First-principles data

AuIn4Te2 (P-3m1) was studied in r2SCAN+rVV10, where its unit cell volume equals 209.2 Å³ and its number of atoms in the cell equals 7.
Within MACE-MPA-0 (machine-learned potential), tetragonal BaO2 (I4/mmm) is found to have a cell volume V (6 atoms) of 104.4 Å³.
Mg4Pd6BiSb (C2/m) was studied in PBEsol, where its unit-cell volume equals 402.9 Å³ and its number of atoms in the cell equals 24.
Within r2SCANh, Ag16HfSi7S24 (P1) is found to have a cell volume V (Z = 1) of 1048 Å³.
In2Ga3AlN6 (P3m1) was studied in PBE, where its unit cell volume equals 155.6 Å³ and its number of formula units Z equals 1.
Nb2Ni (P4/nmm) was studied in HSE06, where its cell volume V (6 atoms) equals 92.31 Å³.
Within PBE, La3InC (Pm-3m) is found to have a cell volume of 144.3 Å³ and a number of formula units Z of 1.
Within MACE-MPA-0 (machine-learned potential), Sc4GaGeC2 (P-6m2) is found to have a volume of the conventional unit cell of 135.1 Å³ and a number of atoms in the cell of 8.
VSeF2 (P1) was studied in r2SCAN+U+rVV10, where its unit cell volume (76 atoms) equals 1243 Å³.
rhombohedral Ba2BiTaO6 was studied in MACE-MPA-0 (machine-learned potential), where its conventional cell volume (hexagonal axes, 30 atoms) equals 489.8 Å³.
GeSiN2O (Cc) was studied in r2SCAN, where its unit cell volume equals 255.7 Å³ and its number of formula units Z equals 4.
Sb2Te2Se (P21/m) was studied in LDA, where its unit cell volume (Z = 2) equals 299.1 Å³ and its volume per atom equals 29.91 Å³.
PrLuSe3 (Cmcm) was studied in MS2, where its volume of the unit cell (Z = 4) equals 517.8 Å³ and its volume per atom equals 25.89 Å³.
Within optB88-vdW, YHfIr2Al (I-4m2) is found to have a unit cell volume (Z = 2) of 198.4 Å³ and a volume per atom of 19.84 Å³.
SeO2 (Cmce) was studied in r2SCAN+rVV10, where its volume of the conventional unit cell (Z = 40) equals 2095 Å³.
SnSbTe3 (R-3) was studied in HSE06, where its volume of the conventional unit cell (hexagonal axes) equals 1095 Å³, its number of formula units Z equals 6 and its volume per atom equals 36.49 Å³.
Within PBE, NbSiC2 (Ima2) is found to have a volume of the unit cell of 397.3 Å³, a number of atoms in the cell of 32 and a volume per atom of 12.42 Å³.
Within r2SCAN, TmIn3Al8P12 (P1) is found to have a volume of the unit cell of 536.2 Å³ and a number of formula units Z of 1.
AuBe (R-3m) was studied in PBEsol+SOC, where its volume of the conventional unit cell (hexagonal axes, 6 atoms) equals 78.68 Å³ and its volume per atom equals 13.11 Å³.
Within r2SCAN, MnCo2Pt9 (P4/mmm) is found to have a unit cell volume of 175.8 Å³ and a number of formula units Z of 1.
Cs2MgH4 (I4/mmm) was studied in SCAN0, where its cell volume V equals 268.2 Å³ and its number of formula units Z equals 2.
Within PET-MAD-S 1.6 (machine-learned potential), Sc4Te3Se (Cmmm) is found to have a unit-cell volume of 385.8 Å³ and a number of formula units Z of 2.
Within PBE, HfSi5C6 (P3m1) is found to have a unit cell volume (Z = 1) of 136.5 Å³.
Cs3RhCl6 (R-3) was studied in PBEsol, where its unit cell volume (hexagonal axes) equals 981.7 Å³ and its number of formula units Z equals 3.
Li2ScBiS4 (C2/m) was studied in PBE, where its unit cell volume equals 320.5 Å³ and its number of atoms in the cell equals 16.
Within SevenNet-0 (machine-learned potential), Mg6HgO7 (I4/mmm) is found to have a cell volume V (Z = 2) of 300.1 Å³ and a volume per atom of 10.72 Å³.
Ti2NbRh3 (P4/mmm) was studied in r2SCAN, where its cell volume V equals 90.18 Å³ and its number of formula units Z equals 1.
Within optB88-vdW, GaAlO3 (P21/m) is found to have a unit cell volume (10 atoms) of 112.2 Å³ and a volume per atom of 11.22 Å³.
Within MACE-MPA-0 (machine-learned potential), Ti3Ta2Ru5 (P2/m) is found to have a cell volume V (10 atoms) of 150.3 Å³.
C18H12AuS12 (P-1) was studied in LDA, where its volume of the conventional unit cell (Z = 1) equals 497.5 Å³.
HfNbN2 (P-6m2) was studied in rSCAN, where its unit-cell volume equals 44.07 Å³ and its number of atoms in the cell equals 4.
half-Heusler TiNiGe (F-43m) was studied in rSCAN, where its conventional cell volume equals 176.7 Å³ and its number of formula units Z equals 4.